We ran r2SCAN meta-GGA on tetragonal MnPd6In in I4mm (remark: metallic, and in good metals electrons carry most of the heat) and found that its bulk over shear modulus is 3.37, its longitudinal sound speed is 4.55 km/s, its transverse sound speed is 2.10 km/s, its mean sound speed is 2.36 km/s, its Debye temperature is 282 K and its minimum lattice thermal conductivity is 0.78 W/(m K).